{"compound": "Bi2OSe2", "space_group": "C2/m", "method": "HSE06+D3(BJ)", "unit cell volume (20 atoms) [Å³]": 471.8}
{"compound": "Rb2K2SeS", "space_group": "Pmn21", "method": "mBEEF", "unit cell volume [Å³]": 422.0, "number of formula units Z": 2}
{"compound": "BaSr2CdTe4", "space_group": "P2/m", "method": "MACE-MPA-0 (machine-learned potential)", "unit cell volume (Z = 1) [Å³]": 299.1, "volume per atom [Å³]": 37.38}
{"compound": "ZnCuSn2O6", "space_group": "R3", "method": "r2SCAN meta-GGA", "unit cell volume (hexagonal axes) [Å³]": 337.3, "number of formula units Z": 3}